Within HSE, the (100) surface of AgGaO2 (space group Pna21) (10.9 Å film) is found to have a specific surface energy of 0.87 J m⁻².

Within r²SCAN, the (-111) surface of Ti7W(CO3)16 (space group P-1) (remark: may be polar) is found to have a specific surface energy of 0.52 J m⁻².

Within r²SCAN, a (110)-oriented surface of C15 Laves phase BaPd₂ (terminated by half a plane of Pd, with BaPd beneath) is found to have a specific surface energy of 1.01 J m⁻².

Within HISS, a (101̄1)-oriented surface of alpha-quartz germanium dioxide (space group P3₁21) (3.4 Å film) (remark: doubtful: it includes the strain energy of another functional's geometry) is found to have a specific surface energy of 1.48 J m⁻².